MoZrPtSe6 (No. 156)
functional: PBEsol+DMFT
electronic heat capacity coefficient γ: 4.464 mJ/(mol K²)

Ni8Ru (No. 139)
functional: PBEsol+DMFT
electronic heat capacity coefficient γ: 86.175 mJ/(mol K²)

VFeCoGe (F-43m), on the lattice of VFeCoSi
functional: PBEsol+DMFT
electronic heat capacity coefficient γ: 42.12 mJ/(mol K²)

CuIr2Ru (No. 123)
functional: PBEsol+DMFT
electronic heat capacity coefficient γ: 7.552 mJ/(mol K²)

Ni2FeMgC (No. 123), -1.5% uniaxial strain along [100]
functional: PBEsol+DMFT
electronic heat capacity coefficient γ: 7.095 mJ/(mol K²)

NiK2H4 (No. 139)
functional: PBEsol+DMFT
electronic heat capacity coefficient γ: 3.241 mJ/(mol K²)

NiNa2O2 (No. 166)
functional: PBEsol+DMFT
electronic heat capacity coefficient γ: 17.230 mJ/(mol K²)

Sc3Fe2RuSi3 (Amm2), -3.6% biaxial strain in the (001) plane, other dimensions held
functional: PBEsol+DMFT
electronic heat capacity coefficient γ: 14.472 mJ/(mol K²)

CoLaBaS4 (No. 107)
functional: PBEsol+DMFT
electronic heat capacity coefficient γ: 8.687 mJ/(mol K²)

Co3ZrTi2 (No. 123), on the lattice of Hf2ZrCo3
functional: PBEsol+DMFT
electronic heat capacity coefficient γ: 39.732 mJ/(mol K²)

AlMn3Ta2 (No. 65), on the lattice of V2Mn3Al
functional: PBEsol+DMFT
electronic heat capacity coefficient γ: 36.306 mJ/(mol K²)

Fe9Y2La (No. 166)
functional: PBEsol+DMFT
electronic heat capacity coefficient γ: 345.7 mJ/(mol K²)